Computed values

* monoclinic CH3OSCl (P2_1/c, monoclinic): r²SCAN+rVV10 shifted to the HSE06 gap refractive index at long wavelengths 1.79, electronic permittivity 3.21, refractive index at 589 nm 1.85, birefringence at long wavelengths 0.273, birefringence at 589 nm 0.351, Abbe number 18
* orthorhombic PrRu2B2 (Fddd, orthorhombic): r²SCAN reflectance (450 nm) 49 %, reflectance (550 nm) 51 %, reflectance (633 nm) 53 %, reflectance (650 nm) 53 %